Computed values

Formula & Space group & Theory & Valence-band separation E$_{v1}$ − E$_{v2}$ [eV] \\
\hline
SrSb2B4O12 & C2/c & r²SCAN & 0.00 \\